tetragonal HgZnSe2 (I-42d), at 300 K by r2SCAN+rVV10 -> phonon thermal conductivity along the a axis 0.81 W/(m·K), b-axis lattice thermal conductivity 0.81 W/(m·K), c-axis lattice thermal conductivity 0.92 W/(m·K)
tetragonal La2MgCu4Ga3 (P-4m2) by r2SCAN -> E_f -0.40 eV atom⁻¹
rutile tin dioxide, S_i migration, +2 charge state by CCSD(T) embedded in RPA+ (remark: this method missed its lab check) -> activation energy for migration along [0 0 1] 1.28 eV
Mg2NF(101) (I41/amd) on a MgGeAs2(110) (I-42d) substrate, fit 2 by r2SCAN+rVV10 -> work of separation W_sep 1.09 J m⁻², shortest nearest-neighbour distance across the interface 1.98 angstrom, dipole potential step across the interface -2.66 eV
tetragonal Zn7CuO8 (P4/mmm) by r2SCAN -> unit-cell parameter a 4.274 angstrom, c 8.466 angstrom, density ρ 6.971 g/cm3, average distance from each atom to its closest neighbor 2.109 angstrom, minimum first-shell distance around Cu 2.092 angstrom, longest Cu–X distance (X = first-shell neighbor) 2.137 angstrom
triclinic In6IrCl10 (P-1) by r2SCAN+rVV10 -> EF-referenced center of mass of the occupied Cl 3p partial DOS -3.17 eV
cubic CaRh4Bi12 (Im-3) by r2SCAN+rVV10 -> average volume per atom 27.0 A^3/atom
tetragonal Rb2NbBr2Cl4 (I4/mmm) by r2SCAN+rVV10 shifted to the HSE06 gap -> calculated excess of the optical onset over the energy gap 0.44 eV, direct absorption edge (α = 10 μm⁻¹) 1.73 eV, coefficient of direct absorption for 589 nm light 0.14 per μm, ideal solar cell efficiency for a 0.5 μm thick absorber with direct absorption only 8.5 %
cubic Ta4Ni2N (Fd-3m) by r2SCAN -> F_vib including zero-point energy at 50 K 41 meV per atom, F_vib including zero-point energy at 100 K 38 meV per atom, F_vib including zero-point energy at 200 K 22 meV per atom, F_vib including zero-point energy at 298 K -4 meV per atom, F_vib including zero-point energy at 600 K -125 meV per atom, F_vib including zero-point energy at 1000 K -343 meV per atom
monoclinic C16H19OP (Pc) by r2SCAN+rVV10 -> principal EFG component Vzz at the P site -1.64 ×10²¹ V/m², ηQ(P) 0.30, principal EFG component Vzz at the O site 8.53 ×10²¹ V/m², ηQ(O) 0.04, O quadrupolar coupling magnitude 5.28 MHz, position of the highest-frequency peak in the oxygen NQR spectrum 1.58 MHz
monoclinic Ba4PdTeI2 (P2/m) by HSE06 -> calculated bandgap energy 0.00 eV
cubic potassium hexabromoselenate (Fm-3m) by r2SCAN and r2SCAN+rVV10 (remark: has imaginary modes) -> high-frequency dielectric constant 4.49, refractive index 2.12, optical anisotropy Δn 0.000, sub-bandgap reflectance 0.129, electronic polarizability αe 35.7 Å³ per formula unit, highest polar longitudinal optical phonon frequency 257 cm-1
tetragonal Y4SiSb2 (I-42d) by r2SCAN+rVV10 -> number of 4d electrons per yttrium atom in filled states 2.1, EF-referenced center of mass of the occupied Y 4d partial DOS -2.41 eV, number of 3p electrons per silicon atom in filled states 3.2, EF-referenced center of mass of the occupied Si 3p partial DOS -2.11 eV, number of 5s electrons per antimony atom in filled states 1.5, EF-referenced center of mass of the occupied Sb 5s partial DOS -9.89 eV
cubic HgCd7Te8 (F-43m), tellurium interstitial by HSE06 -> zero-phonon line energy E_ZPL for capture of an electron by the defect with charge +1 0.97 eV, reorganization energy for electron capture by the q = +1 defect 0.18 eV, mean phonon energy ħω for electron capture at q = +1 15 meV, lower limit on the Huang–Rhys factor for electron capture by a center of charge +1 12.5, classical nonradiative multiphonon (NMP) barrier for electron capture in charge state +1 0.86 eV, emission maximum assuming radiative electron capture by a center of charge +1 0.79 eV
LiMoN2 (P63/mmc) by r2SCAN, from the Fermi surface -> ⟨ħω_p⟩ 4.21 eV
hexagonal Zr2Ta3Ir (P63/mmc) by r2SCAN -> number of 4d electrons per zirconium atom in filled states 3.0, EF-referenced center of mass of the occupied Zr 4d partial DOS -1.63 eV, number of 5d electrons per tantalum atom in filled states 4.0, EF-referenced center of mass of the occupied Ta 5d partial DOS -2.06 eV, number of 5d electrons per iridium atom in filled states 7.8, EF-referenced center of mass of the occupied Ir 5d partial DOS -3.69 eV
monoclinic Zr3O3N2 (Cm), oxygen-site chlorine, site 2a at 0.9 0 0.55, in the growth that favours it most by r2SCAN with HSE06 band edges -> formation energy E_f of the defect with charge 0 for a Fermi level at the top of the valence band 2.25 eV, formation energy E_f of the defect with charge -1 for a Fermi level at the top of the valence band 5.84 eV
cubic MgCd3S4 (P-43m), temperature: 300, mass of: Cd, mass: 200.6 by Boltzmann equation in r2SCAN, with Cd's mass set to 200.6 -> share of κ_lat due to interband phonon tunnelling at 300 K (r2SCAN, Boltzmann equation, mass substitution on one element) 1.62 %, four-phonon contribution to the total scattering rate of heat-carrying phonons at 300 K with one element's mass modified (BTE, r2SCAN) 24.4 %, phonon mean free path at 50% cumulative lattice thermal conductivity at 300 K (BTE, r2SCAN, one element's mass changed) 139.1 nm, κL along a at 300 K (BTE, r2SCAN, one element's mass modified) 6.96 W/(m·K), κL along b at 300 K (r2SCAN, phonon BTE, modified mass for one element) 6.96 W/(m·K), phonon thermal conductivity in the c direction at 300 K from the BTE with r2SCAN force constants and one element assigned a different mass 6.96 W/(m·K)
monoclinic Zr2Pd2Zn3 (C2/m) by r2SCAN -> E_f -0.54 eV atom⁻¹
Be2Si2As3P (C2) by r2SCAN -> G 67.0 GPa, elastic modulus 160 GPa, Poisson ratio 0.20, density ρ 3.73 g/cm3, bulk modulus under hydrostatic loading 87.7 GPa, elastic anisotropy (universal index) 0.28
cubic GeAs4Se8 (F-43m) by r2SCAN+rVV10 -> specific isochoric heat capacity cv at T = 298 K 0.310 J g⁻¹ K⁻¹
BaZr0.619Ti0.381O3 (Pm-3m), random alloy by r2SCAN -> mean nearest-neighbor Zr–O bond distance 2.10 angstrom, mean nearest-neighbor Ti–O bond distance 2.02 angstrom
triclinic MgZnSe2 (P1), zinc-site gallium (site 2 of 3), 1 in 6 by HSE06 (remark: doubtful: a missing or small moment may come from starting with too little spin, or none) -> calculated widest gap in the density of states around EF 2.047 eV, calculated E_LUMO − E_HOMO 0.000 eV, total magnetization of the cell 0.000 μ_B, maximum site-projected spin moment 0.000 μ_B
amorphous Hf62Si27Zr11 oxide by r2SCAN+rVV10 (remark: a learned potential made the glass; this method failed its lab check; its conductivities tend to be low) -> kAF (T = 600 K) 0.838 W/(m·K)